Computed values

- rhombohedral PtTe (R-3m), two-dimensional (2D) nanosheet, layer number N = 1: PBE+D3(BJ) energy of cleavage 1.02 J m-2
- KMnCrSe2 (I-4m2): r²SCAN maximum on-site magnetic moment 3.99 μ_B, saturation magnetization 0.00 T, energy change from FM to the most stable non-FM ordering -588 meV per magnetic atom
- rhombohedral NaSb(BO3)2 (R-3): r²SCAN density 4.08 g/cm3, formation energy ΔE_cp relative to the most competing phases -26 meV atom⁻¹, crystal binding energy relative to isolated atoms 5.51 eV per atom
- scheelite-type barium molybdate (I41/a): HSE06 theoretical minimum direct energy gap 5.73 eV, density 4.88 g/cm3, formation energy ΔE_cp relative to the most competing phases -145 meV atom⁻¹ [experimental value: optical gap = 4.47 eV (scheelite, powder, ball-milled 30 min at 850 rpm, crystallite size 27 nm, UV-Vis absorption), density = 4.975 g/cm³ (298 K)]
- monoclinic Cs2GeSe3 (C2/m): r²SCAN+rVV10 density 4.31 g/cm3, formation energy ΔE_cp relative to the most competing phases -33 meV atom⁻¹, crystal binding energy relative to isolated atoms 3.36 eV per atom [experimental value: Cs2GeSe3 (monoclinic): density = 4.248 g/cm³ (calculated from X-ray cell)]
- tetragonal Yb2NiH6 (I4/mmm): r²SCAN net magnetization 0.00 Bohr magnetons per atom
- rock-salt ScSe (Fm-3m): PBEsol bulk modulus K 92 GPa
- monoclinic ordered Zr0.5Ti0.5Te2 (P2/m): r²SCAN+rVV10 mean atomic volume 29.1 A^3/atom